| Crystal | Symmetry | Theory | Ground-state direct-exciton binding energy [eV] | E_opt (first bright exciton) [eV] | 589 nm refractive index with excitonic contributions included |
|---|---|---|---|---|---|
| cristobalite-type PNO | No. 24 | HSE06+BSE | 1.160 | 6.021 | 1.813 |